Simulation summary

rev-vdW-DF2 gives a sheet of Sc2SeTe2 (space group R-3m) (2 layers) an energy of cleavage of 0.35 J/m^2.
HSE06+D3 predicts that ordered TeI₀.₅Br₀.₅ (space group C2/m) has a volume per atom of 34.7 Å^3/atom.
r2SCAN+rVV10 predicts that Sr₃YSbTe₃ (space group P4/mmm) has a volume per atom of 34.9 Å^3/atom.
r2SCAN+rVV10 predicts that LiCu₃I₄ (space group P-43m) has a magnetic moment per atom of 0.00 μB per atom.
r2SCAN+rVV10, against HSE06's band edges predicts that H at an interstitial site in 3R-CuInO₂ has an E_C − E_D of 0.85 eV, an interstitial hydrogen acceptor energy E_A − E_V of 1.73 eV and a trap depth of the deepest defect level, relative to the nearest band edge of 0.85 eV.
PBE predicts that AlBN₂ (space group P3m1) (+1.2% biaxial strain in the (10-10) plane) has a strain energy per atom of 3.752 meV/atom and a mean in-plane stress (negative in compression) of 6.123 GPa.
r2SCAN+rVV10 gives CsRbSe (space group P4/mmm) a volume per atom of 45.3 Å^3/atom.
r2SCAN+U+rVV10 predicts that Cs₃HgMn₂Br₉ (space group R3m) has a calculated band gap of 1.76 eV.
r2SCAN+rVV10 predicts that K₃Ba₃AsP₂ (space group Imm2) has a volume per atom of 37.3 Å^3/atom.
r2SCAN predicts that UCoH (space group Cmcm) has a volume per atom of 12.9 Å^3/atom.
r2SCAN predicts that LaSe (space group Fm-3m) (on the lattice of LaSb) has a bulk modulus of 23 GPa.
As measured, NaF (Fm-3m) has a density of 2.79 g/cm³ (villiaumite, cubic) and a = 4.623 Å (rocksalt). PBEsol gives villiaumite (NaF) a ρ of 2.782 g/cc, an average nearest-neighbour interatomic distance of 2.323 Å, an a-axis length of 4.646 Å and a mean bond length between the Na site and its 6 nearest neighbours of 2.323 Å.